Computed values

Task: estimate the r2SCAN result for CsLiRhF6 (P312).
Answer: energy above the convex hull 31 meV atom⁻¹, cohesive energy (E_coh) 3.86 eV atom⁻¹ and ρ 3.76 g/cm3

Q: What does r2SCAN+rVV10 give for triclinic AuTeCl8 (P-1, No. 2)?
A: The energy above the convex hull is 5 meV atom⁻¹, the cohesive energy (E_coh) is 2.29 eV atom⁻¹, the ρ is 3.63 g/cm3 and the formation energy E_f calculated with spin–orbit coupling (SOC) is -0.614 eV atom⁻¹.

Q: What does r2SCAN give for monoclinic CaSbO2Br (P21/m, No. 11)?
A: The energy above the convex hull is 0.0 meV atom⁻¹, the cohesive energy (E_coh) is 4.49 eV atom⁻¹, the ρ is 4.48 g/cm3 and the formation energy E_f calculated with spin–orbit coupling (SOC) is -2.152 eV atom⁻¹.

Q: What does r2SCAN give for monoclinic NpMn2Ag2S6 (C2/m, No. 12)?
A: The energy above the convex hull is 26 meV atom⁻¹, the cohesive energy (E_coh) is 4.06 eV atom⁻¹ and the ρ is 5.49 g/cm3.

Q: What does r2SCAN give for cubic CoNaK2H6 (Fm-3m, No. 225)?
A: The energy above the convex hull is 3 meV atom⁻¹, the cohesive energy (E_coh) is 2.45 eV atom⁻¹ and the ρ is 2.30 g/cm3.

Task: estimate the r2SCAN+rVV10 result for monoclinic ordered Cs0.5Li0.5CdBr3 (C2/c, No. 15).
Answer: energy above the convex hull 59 meV atom⁻¹, cohesive energy (E_coh) 2.75 eV atom⁻¹ and ρ 4.23 g/cm3

Q: What does r2SCAN+rVV10 give for BiAlSe3 (Ama2)?
A: The energy above the convex hull is 32 meV atom⁻¹, the cohesive energy (E_coh) is 3.56 eV atom⁻¹, the ρ is 5.38 g/cm3 and the formation energy E_f calculated with spin–orbit coupling (SOC) is -0.626 eV atom⁻¹.

Task: estimate the r2SCAN+U result for Na5CoO4 (Pbca).
Answer: energy above the convex hull 1 meV atom⁻¹ and ρ 2.92 g/cm3